* MnGeO$_3$ ilmenite: PBEsol+U static dielectric constant 13.7
* KNa$_2$POS$_3$ (space group Cm), (001) in-plane biaxial strain of +3%: r2SCAN static dielectric constant 7.7
* MgAu$_2$F$_8$ (space group P2$_1$/c): r2SCAN static dielectric constant 4.3
* MgGa2SnO6 (space group R3): r2SCAN static dielectric constant 12.6
* SiSe$_2$ (space group I4/mcm): r2SCAN and r2SCAN+rVV10 static dielectric constant 5.8
* Gd2Si2O7 (space group Pnma): PBEsol static dielectric constant 11.1
* B1 RbF: r2SCAN0 static dielectric constant 6.0; vs observed: static permittivity 6.5 (NaCl structure, 300 K, 500 Hz to 20 MHz)
* SnGe$_2$O$_4$ (space group P4$_2$/mbc): r2SCAN static dielectric constant 12.9
* O3-KCrO$_2$: r2SCAN+U and HSE06 static dielectric constant 9.0
* CsGaSe2 (space group C2/c): PBEsol static dielectric constant 9.1
* ordered Ge$_{0.5}$Si$_{0.5}$O$_2$ (space group P3$_1$21): r2SCAN static dielectric constant 5.2
* Sr$_6$NiRu$_2$O$_{12}$ (space group C2/m): r2SCAN+U and HSE06 static dielectric constant 17.7